Crystal & Symmetry & Method & Magnetic moment per formula unit [μB] \\
\hline
orthorhombic V2RuGa & Immm, orthorhombic & DFT-r2SCAN & 0.00 \\